DFT results

Within r²SCAN+SOC, trigonal Ba-Sr-Zn-In compound BaSrZn₆In [P3̄m1] (P-3m1 order with 100% unlike pairs) (remark: doubtful: it includes the strain energy of another functional's geometry) is found to have a total energy with respect to the P3m1-ordered phase of 0.951 meV/atom.